| formula | symmetry | case | theory | remark | result |
|---|---|---|---|---|---|
| glassy germanium-arsenic-antimony-selenium (12 at.% Ge, 31 at.% As, 9 at.% Sb and 48 at.% Se) | - | - | r2SCAN+rVV10 | a learned potential made the glass | density 4.60 g/cm³ |
| hexagonal BN (0001) covered by fcc Rh (110) | - | - | r2SCAN+rVV10 with HSE06 band edges | this method failed a lab check: a barrier's change between two metals on one substrate | electron barrier 2.51 eV; hole barrier 3.01 eV |
| orthorhombic SrSnO₃ (strontium tin oxide) | Cmcm | Ni atom occupying a Sn lattice site | r2SCAN with HSE06 band edges | further charges may be stable | zero phonon line (hole capture at charge -1) 2.17 eV; relaxation energy (hole capture at charge -1) 0.89 eV; mean phonon energy (hole capture at charge -1) 44 meV; lower bound on the Huang Rhys factor (hole capture at charge -1) 20.3; classical barrier to nonradiative capture (hole capture at charge -1) 0.46 eV; emission peak if radiative (hole capture at charge -1) 1.28 eV |
| triclinic Lu₁₆Cu₁₅CrO₄₈ | P1 | - | r2SCAN+U | - | volume 10.8 Å³ per atom |
| rhombohedral Na₄In₃AsS₈ | R-3m | - | DFT (r2SCAN) | - | mean electron mass 0.45 electron masses |
| tetragonal BaAg₂Ge₂ | I4/mmm | - | DFT (r2SCAN) | - | resistivity rise at 300 K 0.35 % per K; resistivity at 77 K 3.3 μΩ cm; resistivity of 8nm wire along best of three axes at 300 K 23 μΩ cm; current weighted mean free path at 300 K 9.3 nm; Drude lifetime at 300 K 11 fs; electronic thermal conductivity by Wiedemann Franz at 300 K 43 W/(m K) |
| glassy Si-Al-Ti-O (cation ratio Si:Al:Ti = 55:37:8) | - | - | hybrid DFT (HSE06) | a learned potential made the glass | theoretical gap with tail states 4.789 eV |
| CsAg2BiS3 | P21/c | - | r2SCAN+rVV10 | - | energy above hull 0.0 meV/atom; cohesive energy 3.29 eV/atom; density 5.92 g/cm³; formation energy with spin-orbit coupling -0.545 eV/atom |
| CaMnCl6 | C2 | - | r2SCAN+U+rVV10 | - | mean electron mass 1.90 electron masses |
| tetragonal La₂AgO₄ | I4/mmm | - | DFT (r2SCAN) | - | electrons per atom (filled shells, O 2p) 4.8; band centre from the Fermi level (filled shells, O 2p) -2.47 eV |
| tetragonal Y₂Co₃CuGe₄ | P-4m2 | - | DFT (r2SCAN) | - | states at the Fermi level 0.52 per eV per atom |
| tetragonal Pd₂VAl | P4/mmm | - | DFT (r2SCAN) | - | largest spin moment within a sphere 1.95 μB |
| tetragonal U₂SbO₂ | I4/mmm | - | DFT (r2SCAN) | - | net moment 1.00 μB per atom |
| C14H11O4Rb | C2/c | - | r2SCAN+rVV10 | - | elastic constant (C44) 1.7 GPa; elastic constant (C55) 9.6 GPa; elastic constant (C66) 2.8 GPa; elastic constant (C15) 7.0 GPa; elastic constant (C25) 0.6 GPa; elastic constant (C35) 1.9 GPa |
| Na3Mg2H7 | I4/mmm | - | DFT (r2SCAN) | - | theoretical least direct gap 4.02 eV |
| LiRh4In3 | I4/mmm | - | hybrid DFT (HSE06) | - | theoretical band gap 0.00 eV |
| B in place of Al or Ga at the interface of AlAs on GaAs(001) | - | 1.56×10¹⁴ per cm² | hybrid DFT (HSE06) | - | energy relative to the main interface site (in place of Ga, in the interior of GaAs) 0.00 eV; energy relative to the main interface site (in place of Ga, in the fourth atomic layer of GaAs) 0.00 eV; energy relative to the main interface site (in place of Ga, in the second atomic layer of GaAs) 0.04 eV; energy relative to the main interface site (in place of Al, in the interior of AlAs) 0.15 eV |
| monoclinic Ba₂GeAs₂ | P2₁/c | - | hybrid DFT (HSE06) | - | theoretical widest gap near the Fermi level 0.913 eV; theoretical gap between filled and empty levels 0.913 eV |
| monoclinic ordered Zr₀.₅Ti₀.₅Se₂ | P2/m | N atom occupying a Se lattice site (next to 2 Ti and 1 Zr), site fraction 1/16 | MACE-MPA-0 (machine-learned potential) | doubtful: it includes the strain energy of another functional's geometry | substitution energy 0.74 eV |
| HfTeS₄ homobilayer | - | - | r2SCAN+rVV10 | this method failed a lab check: work of separation | work of separation 0.255 J/m² |
| glassy germanium-antimony-selenium (18 at.% Ge, 20 at.% Sb and 62 at.% Se) | - | - | r2SCAN+rVV10 | a learned potential made the glass; this method failed its lab check; its conductivities tend to be low | Allen-Feldman thermal conductivity (100 K) 0.137 W/(m K); Allen-Feldman thermal conductivity (150 K) 0.146 W/(m K); Allen-Feldman thermal conductivity (200 K) 0.150 W/(m K); Allen-Feldman thermal conductivity (250 K) 0.152 W/(m K); Allen-Feldman thermal conductivity (400 K) 0.154 W/(m K); Allen-Feldman thermal conductivity (500 K) 0.155 W/(m K) |
| Ta2VRu3 | Cmmm | - | DFT (r2SCAN) | - | net moment 0.00 μB per atom |
| P63/mmc Ti3Al(10-10) on Fm-3m ScN(100) | - | - | r2SCAN+rVV10 | - | shortest distance across 1.99 Å; interface dipole 0.48 eV |
| C40 vanadium disilicide | - | strained +2.25% in shear between [11-20] and [1-100] | DFT (PBEsol) | - | lowest optical phonon at the zone centre (negative if imaginary) 156.1 cm⁻¹ |